First-principles data

NiMg₃O₄ (#166) / r2SCAN+U (remark: the magnetic order is undecided) / net magnetic moment 2.0 μB per formula unit